Simulation summary

compound	symmetry	functional	remark	highest Γ-point phonon frequency [cm⁻¹]
rhombohedral Cr6Ta7	R-3m	MACE-MPA-0 (machine-learned potential)	without LO-TO splitting	250
cubic Rh7Zn	Fm-3m	PBEsol	without LO-TO splitting	264